rhombohedral AlLaO₃, Mg-vacancy pair (Mg_Al–V_La); HSE; net magnetic moment of the defect with charge -3: 1 μ_B; net magnetic moment of the defect with charge -4: 0 μ_B
MgZnS2 [P3m1]; vdW-DF-cx; volume: 21.7 Å3/atom
triclinic GaInZnSeS₃ [#1]; r²SCAN; mean onsite force constant of the zinc atoms: 102 N/m; mean onsite force constant of the indium atoms: 157 N/m; mean onsite force constant of the gallium atoms: 180 N/m; mean onsite force constant of the selenium atoms: 136 N/m; mean onsite force constant of the sulfur atoms: 142 N/m
rhombohedral RhAlH₆ [#166]; r²SCAN; average DOS within approximately ±0.2 eV of the Fermi level: 0.117 states/eV per atom
triclinic C₇H₇BrO₄ [#2]; r2SCAN+D4 (remark: doubtful: it includes the strain energy of another functional's geometry); heat of formation: -0.54 eV per atom
orthorhombic BiRb₂Te₂ [#36]; r2SCAN+rVV10; bismuth electric field gradient (Vzz): -78.1 ×10²¹ V/m²; Bi quadrupolar asymmetry parameter ηQ: 0.03; abs(CQ) for Bi: 797 MHz; highest ν_NQR(Bi): 133 MHz
rhombohedral Nb₇Sr₆O₂₁ [#148]; r²SCAN; rms Fermi velocity: 5.72 10⁵ m/s; unscreened plasma frequency along a: 3.76 eV; plasma energy along the b direction: 3.76 eV; plasma frequency ωp along c: 3.68 eV
tetragonal Cu₂AgNaCl₄ [#121]; HSE; calculated band gap Eg: 2.61 eV
tetragonal Ni₂O₅S [#141]; r2SCAN+U; energy above the hull (EAH): 73 meV atom⁻¹; density ρ: 4.36 g/cc
cubic Ni₂B [#225], neutral Ni vacancy (V_Ni), 24-atom cell, B-rich; PET-OMAD-S (machine-learned potential); formation enthalpy: 1.34 eV
orthorhombic BiLuS₃ [#62]; r2SCANh; calculated band gap Eg: 2.84 eV
Rb4Ce3InS8 [R-3m]; HSE; calculated band gap Eg: 1.63 eV
glassy (In₂O₃)₀.₂₄₂(ZnO)₀.₃₉₈(SnO₂)₀.₃₆; r2SCAN+rVV10 (remark: a learned potential made the glass); Cahill-Watson-Pohl minimum thermal conductivity at T = 300 K: 0.91 W/(m·K); Cahill-Pohl lower limit to the thermal conductivity at high T: 1.0 W/(m·K); compressional wave velocity: 4.98 km/s; shear sound velocity: 2.50 km/s
Y3RuIn3Si2 [P-62m]; r²SCAN; lightness in the CIE L*a*b* color space: 74; a*: 3; b* coordinate in CIELAB colour space: -6; colour coordinate C* (CIELAB): 7
trigonal Mn₄WTa [#164], neutral Ta vacancy (V_Ta), Ta-rich; r²SCAN; ΔEf without atomic relaxation: 4.30 eV; ΔM_net: 1.3 μ_B
orthorhombic SmCsSiS₄ [#19]; r2SCAN+rVV10 shifted to the HSE06 gap; refractive index for 589 nm light polarised parallel to the a-axis: 2.26; nb(589 nm): 2.22; refractive index along the c axis at 589 nm: 2.19
cubic GaMnRh₂ [#225]; r²SCAN; elastic constant C11: 268 GPa; elastic constant C12: 165 GPa; elastic constant C44: 116 GPa
orthorhombic C₆H₄Ag₂N₈ [#33]; r2SCAN + spin-orbit coupling; energy separation of the spin-split valence bands: 6 meV; spin splitting ΔCB: 0.00 meV
orthorhombic Rh₅Nb [#65]; r²SCAN; rigidity modulus: 147 GPa; Young's modulus E: 374 GPa; Poisson's ratio ν: 0.27; density ρ: 11.8 g/cc; bulk modulus: 270 GPa; AU: 0.37
B2 FeSi; r²SCAN; volume: 10.1 Å3/atom
tetragonal InLiGeS₄ [#82]; HSE (remark: doubtful); hole effective mass (harmonic mean over directions): 1.101 mₑ
hexagonal Hf₆GeBi₂ [#189]; r²SCAN; Bi 6s orbital occupancy per atom: 1.5; occupied Bi 6s band centre relative to EF: -12.54 eV; Bi 6p orbital occupancy per atom: 3.6; occupied Bi 6p band centre relative to EF: -4.31 eV
Ba3Sr2CaO6 [C2]; r²SCAN (remark: doubtful: two programs disagree under PBEsol); calculated band gap Eg: 2.92 eV
monoclinic In₃AsP₂ [#9]; r2SCAN+rVV10; net spin moment: 0.00 μB per atom
Ca4LaAg5 [P4/mmm]; r²SCAN; bulk elastic modulus: 42 GPa
monoclinic Ni₃CoSi₂ [#11]; r²SCAN; bulk elastic modulus: 224 GPa
KTP-type TlTiO₅P; r²SCAN; average QTAIM atomic volume of Tl: 28.8 Å3; average QTAIM atomic volume of Ti: 7.0 Å3; average QTAIM atomic volume of P: 2.8 Å3; average QTAIM atomic volume of O: 14.5 Å3
monoclinic V₂CsP₅O₁₆ [#7]; r2SCAN+U; net magnetization: 0.14 T
rhombohedral Ti₂Se₂S [#166]; r2SCAN+rVV10 (remark: metallic, and in good metals electrons carry most of the heat); bulk modulus divided by modulus of rigidity: 1.59; longitudinal wave speed cL: 4.36 km/s; S-wave velocity VS: 2.55 km/s; average speed of sound: 2.83 km/s; Debye temperature θD: 315 K; minimum lattice thermal conductivity: 0.74 W/(m·K)
Nb5Mo4 [P-3m1]; HSE; volume: 16.6 Å3/atom
tetragonal ZnCd₂MgSe₄ [#121], temperature: 300; r2SCAN+rVV10; r2SCAN-BTE phonon thermal conductivity at 300 K, maximised over all directions: 6.08 W/(m·K); direction-averaged phonon thermal conductivity of the isotopically pure crystal at 300 K from the Boltzmann transport equation with r2SCAN: 5.93 W/(m·K); τ_4ph⁻¹/τ_tot⁻¹ for heat-carrying modes (r2SCAN-BTE, T = 300 K): 21.0 %; phonon mean-free-path at a normalised accumulated thermal conductivity of 0.5 at 300 K (Peierls–Boltzmann equation, r²SCAN): 101.3 nm; phononic thermal conductivity κph parallel to the crystallographic a axis at 300 K from the BTE at the r2SCAN level: 6.08 W/(m·K); κL along b at 300 K (r2SCAN, phonon BTE): 6.08 W/(m·K)
AgIn0.625Ga0.375Se2 [I-42d], random alloy; HSE; calculated band gap Eg: 1.09 eV